First-principles data

compound	space group	theory	result
orthorhombic LaNi4Sn	Cmmm, No. 65	r2SCAN	field gradient Vzz (La) 5.90 ×10²¹ V/m²; field gradient's asymmetry (La) 0.52; quadrupole coupling size (La) 29.4 MHz; highest NQR line (La) 6.11 MHz; field gradient Vzz (Sn) -5.00 ×10²¹ V/m²; field gradient's asymmetry (Sn) 0.86
trigonal Th2CmO6	P-3m1, No. 164	r2SCAN	field gradient Vzz (Th) 3.04 ×10²¹ V/m²; field gradient's asymmetry (Th) 0.00; quadrupole coupling size (Th) 229 MHz; highest NQR line (Th) 68.6 MHz
tetragonal Rh2Zn2Si	P4/mbm, No. 127	r2SCAN	field gradient Vzz (Si) 8.60 ×10²¹ V/m²; field gradient's asymmetry (Si) 0.00
hexagonal Sc3Zr3MnTe2	P-62m, No. 189	r2SCAN	field gradient Vzz (Te) -6.28 ×10²¹ V/m²; field gradient's asymmetry (Te) 0.00
Ca2Ni4InSi3	P-4m2	r2SCAN	field gradient Vzz (Ca) 1.20 ×10²¹ V/m²; field gradient's asymmetry (Ca) 0.28; quadrupole coupling size (Ca) 1.18 MHz; highest NQR line (Ca) 0.252 MHz; field gradient Vzz (In) -6.46 ×10²¹ V/m²; field gradient's asymmetry (In) 0.00
MnIBr2	Cm	r2SCAN+U+rVV10	field gradient Vzz (Mn) -1.55 ×10²¹ V/m²; field gradient's asymmetry (Mn) 0.57; quadrupole coupling size (Mn) 12.3 MHz; highest NQR line (Mn) 3.51 MHz; field gradient Vzz (I) -47.5 ×10²¹ V/m²; field gradient's asymmetry (I) 0.41
orthorhombic ScZr5Al6	Immm, No. 71	r2SCAN	field gradient Vzz (Sc) 1.19 ×10²¹ V/m²; field gradient's asymmetry (Sc) 0.44; quadrupole coupling size (Sc) 6.32 MHz; highest NQR line (Sc) 1.33 MHz
tetragonal SrCaCuO2Cl2	I4mm, No. 107	r2SCAN+U	field gradient Vzz (O) 9.43 ×10²¹ V/m²; field gradient's asymmetry (O) 0.27; quadrupole coupling size (O) 5.84 MHz; highest NQR line (O) 1.73 MHz
Li2Mn3PuS6	C2/m	r2SCAN	field gradient Vzz (Li) -0.012 ×10²¹ V/m²; field gradient's asymmetry (Li) 0.93; quadrupole coupling size (Li) 0.011 MHz; highest NQR line (Li) 0.006 MHz
orthorhombic CoGaGe	Pnma, No. 62	r2SCAN	field gradient Vzz (Co) -2.81 ×10²¹ V/m²; field gradient's asymmetry (Co) 0.52; quadrupole coupling size (Co) 28.5 MHz; highest NQR line (Co) 5.95 MHz; field gradient Vzz (Ga) -8.96 ×10²¹ V/m²; field gradient's asymmetry (Ga) 0.79
Ba3Ag2Ga9	Immm	r2SCAN	field gradient Vzz (Ag) -2.27 ×10²¹ V/m²; field gradient's asymmetry (Ag) 0.44
cubic La6In2CO	Fm-3m, No. 225	r2SCAN	field gradient Vzz (O) 0.00 ×10²¹ V/m²